1. SrCaPdSi3 [Fmmm, orthorhombic]: r2SCAN meta-GGA ε′(633 nm) 4.2, imaginary relative permittivity (2nk) at 633 nm 13
2. PdPt4Ni3 [I4/mmm], +1.5% biaxial strain in the (110) plane, other dimensions held: HSE06 hybrid DFT theoretical E_g 0.00 eV
3. GaAs(100)/HoN(100): r2SCAN+rVV10 with HSE06 band edges (remark: 4f levels left out) barrier height for holes going from GaAs to HoN 0.916 eV, barrier height for electrons going from HoN to GaAs 1.39 eV
4. NbMnRuRh [F-43m, cubic]: r2SCAN meta-GGA plasma energy ħω_p 3.34 eV, rms band velocity at the Fermi level 5.83 ×10⁵ m/s, electrical resistivity times electron MFP 27.4 ×10⁻¹⁶ Ω m², spin polarization of the current -2 %
5. WCoSi [Pnma, orthorhombic]: r2SCAN meta-GGA (remark: the magnetic order is undecided) magnetic moment per atom 0.00 μB/atom
6. PdPuI6 [C2/m, monoclinic]: r2SCAN+rVV10 magnetic moment per atom 0.00 μB/atom
7. CsPtO2 [Cmcm, orthorhombic]: r2SCAN+rVV10 bulk modulus B_0 34 GPa
8. CaSc2O4 [Pnma, orthorhombic], mobile electrons: HSE06+SOC Seebeck coefficient α for a doping density of 1e+18/cm³ at 900 K -642 μV K⁻¹, Seebeck coefficient α for a doping density of 1e+19/cm³ at 900 K -444 μV K⁻¹, Seebeck coefficient α for a doping density of 1e+20/cm³ at 900 K -250 μV K⁻¹, Seebeck coefficient α for a doping density of 1e+21/cm³ at 900 K -88 μV K⁻¹
9. Li3NiCoMnO6 [C2]: r2SCAN+rVV10 lattice parameter along the a axis 4.938 Å, unit-cell edge length b 8.521 Å, unit cell dimension c 4.977 Å, lattice angle β 109.42 deg
10. Ag3AsS4 [I-42m, tetragonal], (001) slab, terminated by half a plane of Ag, with 2 S beneath: r2SCAN meta-GGA shift of the outer Ag atoms toward the vacuum, relative to the slab midplane -1.15 Å
11. ordered GeTe0.5S0.5 [P2_1/m, monoclinic]: HSE06+SOC relaxation-time-normalized electrical conductivity of the undoped crystal at 600 K 0.0024 ×10¹⁸ per Ω m s, relaxation-time-normalized electrical conductivity of the undoped crystal at 900 K 0.084 ×10¹⁸ per Ω m s
12. Mg5Pt [P-62m, hexagonal]: r2SCAN meta-GGA Pt 5d contribution to N(E_F) in states per eV per Pt atom 0.16
13. Ce4Pu3O12 [P-1, triclinic]: HSE06 hybrid DFT theoretical E_g 0.60 eV
14. C15H9NO4S [P-1, triclinic]: r2SCAN+rVV10 mean Bader basin volume V_Bader of C 9.7 Å³, mean Bader basin volume V_Bader of H 5.2 Å³, mean Bader basin volume V_Bader of O 17.7 Å³, mean Bader basin volume V_Bader of N 12.8 Å³, mean Bader basin volume V_Bader of S 25.4 Å³
15. Ca2MnGa3 [Cmcm, orthorhombic]: r2SCAN meta-GGA main component V_zz of the EFG tensor at Ca 1.36 ×10²¹ V/m², η_Q(Ca) 0.42, absolute value of eQV_zz/h at the calcium nucleus 1.34 MHz, highest Ca NQR frequency 0.282 MHz, main component V_zz of the EFG tensor at Mn -0.93 ×10²¹ V/m², η_Q(Mn) 0.42
16. Li3La3Pd2PtSi3 [Imm2, orthorhombic]: PET-OMAD-S (machine-learned potential) mean atomic volume 19.2 Å3/atom
17. Ba3Mg4Ge4 [Immm, orthorhombic]: r2SCAN meta-GGA plasma energy ħω_p 0.69 eV, rms band velocity at the Fermi level 2.66 ×10⁵ m/s, electrical resistivity times electron MFP 314 ×10⁻¹⁶ Ω m², ω_p,min 0.36 eV, max. plasma freq. 0.98 eV, ρ_0λ along the best axis 170 ×10⁻¹⁶ Ω m²
18. NaErO2 [R-3m], at 600 K: r2SCAN meta-GGA ω at 50% κ_ph accumulation 84 1/cm, ω at 90% κ_ph accumulation 181 1/cm
19. Y3Ni2PdAl3 [P-62m, hexagonal]: r2SCAN meta-GGA occupation n_3p per Al atom 2.3, Al 3p-band center vs. E_F (occupied states) -2.53 eV
20. Zn4OF6 [P4_2/nmc, tetragonal]: r2SCAN meta-GGA main component V_zz of the EFG tensor at Zn -9.14 ×10²¹ V/m², η_Q(Zn) 0.27, absolute value of eQV_zz/h at the zinc nucleus 27.0 MHz, highest Zn NQR frequency 7.98 MHz, main component V_zz of the EFG tensor at O -1.08 ×10²¹ V/m², η_Q(O) 0.00
21. Sn3Pb5 [P-43m, cubic]: DFT-LDA min. optical phonon freq. at Γ (imag. as negative) 18.82 1/cm
22. LaPd2Ga2 [P4/nmm, tetragonal]: r2SCAN meta-GGA average Bader charge of La 1.61 e, average Bader charge of Pd -0.95 e, average Bader charge of Ga 0.15 e
23. LaAl4 [I4/mmm, tetragonal], neutral La vacancy (VLa), μ_La at the La-rich limit: r2SCAN meta-GGA E_form 3.24 eV
24. Hf2MoPd [P4/mmm, tetragonal]: HSE06 hybrid DFT min. optical phonon freq. at Γ (imag. as negative) 66.74 1/cm
25. LaGaO3/NaSbO3 heterojunction grown on NdGaO3(001): a dielectric-dependent hybrid+SOC barrier height for holes going from LaGaO3 to NaSbO3 0.675 eV, theoretical energy gap of LaGaO3 5.95 eV, theoretical energy gap of NaSbO3 3.60 eV
26. KAg2VBr6 [P1]: HSE06 hybrid DFT theoretical minimum direct energy gap 1.78 eV
27. Cd7Se2Te5 [R3m, rhombohedral], neutral H interstitial (H_i), simulation box of 42 atoms: HSE06 hybrid DFT (remark: doubtful) total spin magnetic moment of the cell 0.500 μB, maximum local spin moment 0.043 μB
28. Y3RhPt2GaSn2 [Amm2, orthorhombic]: r2SCAN meta-GGA Y 4d contribution to N(E_F) in states per eV per Y atom 0.54, Rh 4d contribution to N(E_F) in states per eV per Rh atom 0.37, Pt 5d contribution to N(E_F) in states per eV per Pt atom 0.16, Ga 4s contribution to N(E_F) in states per eV per Ga atom 0.017, Ga 4p contribution to N(E_F) in states per eV per Ga atom 0.46, Sn 5s contribution to N(E_F) in states per eV per Sn atom 0.015
29. NbRuB [P-62m, hexagonal]: MS1 D(E) averaged from about 0.2 eV below to about 0.2 eV above E_F 0.602 states/eV per atom
30. InSbTe2 [P4/mmm, tetragonal]: r2SCAN+rVV10 shear modulus G 21.3 GPa, modulus of elasticity in tension 56.2 GPa, Poisson's ratio (μ) 0.32, calculated density 6.72 g/cm^3, hydrostatic bulk modulus 52.5 GPa, elastic anisotropy index Aᵁ 2.8
31. Ca3Zn4Ge4 [Immm, orthorhombic]: r2SCAN meta-GGA shear modulus G 43.1 GPa, modulus of elasticity in tension 105 GPa, Poisson's ratio (μ) 0.22, calculated density 4.98 g/cm^3, hydrostatic bulk modulus 61.9 GPa, elastic anisotropy index Aᵁ 0.42
32. Rb2TbScTe4 [P2/m], Sc vacancy, in the growth that favours it most: r2SCAN+rVV10 with HSE06 band edges (remark: further charges may be stable) ΔE_f(q = +3) with the Fermi energy at the VBM 2.46 eV, ΔE_f(q = +2) with the Fermi energy at the VBM 2.03 eV, ΔE_f(q = +1) with the Fermi energy at the VBM 1.86 eV, ΔE_f(q = -1) with the Fermi energy at the VBM 3.16 eV, ΔE_f(q = -2) with the Fermi energy at the VBM 3.50 eV, ΔE_f(q = -3) with the Fermi energy at the VBM 4.46 eV